{"compound": "HfNiRhSn", "space_group": "F-43m, cubic", "method": "r²SCAN", "volume per atom [A^3/atom]": 16}
{"compound": "P6422 TaSi2(10-10) on Fm-3m HgF2(110)", "method": "r2SCAN+rVV10 with HSE06 band edges", "remark": "this method failed a lab check: a barrier's change between two metals on one substrate", "Schottky barrier height for electrons [eV]": -0.176, "Schottky barrier height for holes [eV]": 2.66}
{"compound": "BaSrAg", "space_group": "C2/m, monoclinic", "method": "r²SCAN", "atomisation energy per atom [eV atom⁻¹]": 2.41, "density ρ [g/cc]": 4.26}
{"compound": "Ca2La2RhPt2", "space_group": "C2/m, monoclinic", "method": "r²SCAN", "Fermi-level DOS projected onto Ca 3d orbitals (per eV per Ca atom)": 0.32, "Fermi-level DOS projected onto La 5d orbitals (per eV per La atom)": 0.88, "Fermi-level DOS projected onto La 4f orbitals (per eV per La atom)": 0.066, "Fermi-level DOS projected onto Rh 4d orbitals (per eV per Rh atom)": 0.19, "Fermi-level DOS projected onto Pt 5d orbitals (per eV per Pt atom)": 0.12}